Calculations on thortveitite-type In2Ge2O7 (space group C2/m) with r²SCAN+rVV10 yield a volume of the conventional unit cell of 282.9 Å³ and a number of formula units Z of 2.
With PET-MAD-S 1.6 (machine-learned potential), we obtain for Ti$_2$IrGe$_2$ (space group P4/mnc, No. 128) a unit-cell volume of 308.2 Å³ and a number of atoms in the cell of 20.
Calculations on MoRuNi$_2$ (space group I$\bar{4}$m2, No. 119) with DFT-PBEsol yield a volume of the unit cell of 98.76 Å³ and a number of formula units Z of 2.
Calculations on V$_2$IrB$_2$ (space group Cmmm, No. 65) with DFT-r2SCAN yield a unit cell volume (10 atoms) of 100.2 Å³ and a volume per atom of 10.02 Å³.
With r²SCAN+D3(BJ), we obtain for Sn$_2$CdHgSe$_4$ (space group Pm, No. 6) (remark: doubtful: two programs disagree under rev-vdW-DF2) a volume of the unit cell of 240.6 Å³ and a number of formula units Z of 1.
Calculations on NbSI$_3$ (space group C2, No. 5) with r²SCAN+D4 yield a volume of the conventional unit cell (20 atoms) of 733.6 Å³ and a volume per atom of 36.68 Å³.
With DFT-r2SCAN, we obtain for Ti3SnH (space group Pm-3m) a unit cell volume (Z = 1) of 72.35 Å³ and a volume per atom of 14.47 Å³.
With DFT-r2SCAN, we obtain for Sc$_3$Fe$_2$Co$_6$Ni (space group R$\bar{3}$m, No. 166) a unit cell volume (hexagonal axes) of 484.0 Å³ and a number of formula units Z of 3.
With DFT-r2SCAN, we obtain for La$_6$PtN$_4$ (space group Cmcm, No. 63) a unit-cell volume of 934.6 Å³, a number of formula units Z of 4 and a volume per atom of 21.24 Å³.
Calculations on BeTe (beryllium telluride) (space group F$\bar{4}$3m, No. 216) with DFT-r2SCAN yield a volume of the unit cell (8 atoms) of 181.0 Å³.
With DFT-PBEsol, we obtain for PNbO$_4$ (space group Cmmm, No. 65) a cell volume V of 113.2 Å³, a number of atoms in the cell of 12 and a volume per atom of 9.432 Å³.
Calculations on Sc$_6$Ru$_5$Si (space group Cmmm, No. 65) with DFT-r2SCAN yield a conventional cell volume (Z = 2) of 394.8 Å³.
Calculations on BaSrPd$_4$In$_2$ (space group P$\bar{6}$m2, No. 187) with DFT-r2SCAN yield a cell volume V of 199.3 Å³, a number of formula units Z of 1 and a volume per atom of 24.91 Å³.
Calculations on trigonal lithium metaniobate with PET-MAD-S 1.6 (machine-learned potential) yield a unit-cell volume (hexagonal axes, Z = 6) of 315.9 Å³.
Calculations on Gd$_2$CuO$_2$N (space group Immm, No. 71) with r²SCAN+rVV10 yield a cell volume V (Z = 2) of 174.5 Å³.
With MACE-MPA-0 (machine-learned potential), we obtain for In$_3$AlO$_6$ (space group R$\bar{3}$, No. 148) a conventional cell volume (hexagonal axes) of 734.6 Å³ and a number of formula units Z of 6.